First-principles data

L21 InFeCo2 | r²SCAN | bulk modulus K: 164 GPa
Al3PdRu2 in Cmmm, No. 65 | r²SCAN (remark: metallic, and in good metals electrons carry most of the heat) | electronic contribution to the thermal conductivity at room temperature (Wiedemann–Franz law): 170 W/mK | B/G ratio: 1.70 | longitudinal elastic wave velocity (v_l): 6.78 km/s | transverse speed of sound: 3.89 km/s | average sound velocity: 4.32 km/s | Debye temperature (Θ_D): 542 K | κ_L,min: 1.4 W/mK
Zn3Rb2SiP4 in C222, No. 21 | r²SCAN+rVV10 | V/N: 22.0 Å^3/atom
Pr3Si2 in P4/mbm, No. 127 | r²SCAN | L* value: 73 | colour parameter a*: 2 | colour coordinate b*: 4 | C* (CIELAB color): 4
Y2RhAs in Amm2 | r²SCAN | modulus of elasticity in shear: 48.1 GPa | Young's modulus: 124 GPa | Poisson's ratio σ: 0.29 | ρ: 6.74 g/cm³ | bulk modulus −V(∂P/∂V): 99.3 GPa | universal anisotropy index A^U: 0.33
RbTlMgF6 in Imma | r²SCAN | V/N: 17.2 Å^3/atom
MgCsN3O6 in R3, No. 146 | HSE06 | computed minimum direct band gap: 4.800 eV | G_H: 14.87 GPa | E_VRH: 37.86 GPa | elastic stiffness constant C11: 46.55 GPa | elastic stiffness constant C12: 15.06 GPa | elastic stiffness constant C13: 17.30 GPa
Al3RhTi2 in P63/mmc, No. 194 | r²SCAN+SOC | local orbital moment on Ti for spin quantisation along the c axis: -0.009 μ_B | local orbital moment on Rh for spin quantisation along the c axis: 0.001 μ_B
MoCoNi4 in C2/m | r²SCAN | net magnetization: 0.54 μB per atom
lithium hexafluorostannate in P-31m, No. 162 | r²SCAN | m_h* (ab plane): 17 m₀ | effective mass of holes in the c direction: 6.9 m₀
In3Rh4Y2 in Cmce, No. 64 | r²SCAN | unscreened Drude plasma frequency ħω_p: 2.60 eV | minimum unscreened plasma energy over polarizations: 2.30 eV | lowest bulk plasmon energy: 13.09 eV | localized surface plasmon resonance quality factor −ε_1/ε_2 at 633 nm: 0.18 | solar absorptance α_s (opaque): 40 % | luminous transmittance T_lum for a 10 nm thin film: 25 %
Rh13Pt3 in Amm2 | r²SCAN | N(E_F) with SOC: 1.32 per eV per atom | cohesive energy per atom with spin-orbit coupling (SOC): 5.25 eV/atom
MgPbSSe in P4/mmm | HSE06 | elastic stiffness constant C44: 26.37 GPa | ν_H: 0.247 | longitudinal sound velocity v_l (polycrystalline): 4.264 km/s | transverse sound velocity v_t of the polycrystalline aggregate: 2.471 km/s | Debye temperature from elastic constants: 282.0 K
Cu2In2TeS3 in C2, In vacancy, in the growth that favours it most | r²SCAN with HSE06 band edges | formation energy at the VBM for charge state +1: 2.74 eV | formation energy at the VBM for charge state -3: 4.32 eV
Ba4TiRu3O12 in R-3m, (01-12) surface, ending in BaO over BaO, from the bulk band edges | r²SCAN | surface ionization potential: 2.31 eV
CuLaKTe4 in P4/nmm, No. 129 | r²SCAN+rVV10 | net magnetization: 0.00 μB per atom
HfBaOS2 in P4/mmm, No. 123 | r²SCAN+SOC | electrical conductivity per relaxation time σ/τ of the undoped material at 900 K: 0.0010 ×10¹⁸ per Ω m s
H2Ca2O3 in P-3m1, No. 164 | HSE06 (remark: doubtful) | directional harmonic mean hole mass ⟨1/m_h*⟩⁻¹: 1.464 m₀
GaPt2Sc in P4/mmm, No. 123 | LDA | computed E_g: 0.00 eV
amorphous Ge34Te44Se22 | r²SCAN with HSE06's shift (remark: a learned potential made the glass; this method failed a lab check: Tauc gap, between like materials) | computed E_Tauc: 0.685 eV
SrCuAs in P63/mmc, Cu vacancy | HSE06 | acceptor ionization energy (0/−): 0.00 eV | trap depth E_c − E_t (0/−): 0.54 eV
CaY2Ni4Ga2 in C2/m | r²SCAN | V_zz(Ga): 10.3 ×10²¹ V/m² | EFG asymmetry parameter η at the Ga site: 0.26 | absolute value of the nuclear quadrupole coupling constant of gallium: 42.5 MHz | highest nuclear quadrupole resonance frequency of gallium: 21.5 MHz
titania in Pnma, No. 62 | r²SCAN | average electron effective mass: 2.50 m₀ [experiment: TiO2 (anatase, I41/amd): electron mass 1 m_e (approximate)]
lanthanum cuprate in Cmce, No. 64, +3% uniaxial strain parallel to [010] | r²SCAN | maximum first-shell bond length around oxygen: 2.721 Å | average lateral strain: -0.962 %